DFT results

Calculations on Pd11Au2Hg2InSb2 (space group Cmmm) with DFT-r2SCAN yield a cell volume V of 600.5 Å³, a number of atoms in the cell of 36 and a volume per atom of 16.68 Å³.
With DFT-PBE, we obtain for Ag3In3GaSb (space group Pm) a cell volume V of 189.1 Å³ and a number of atoms in the cell of 8.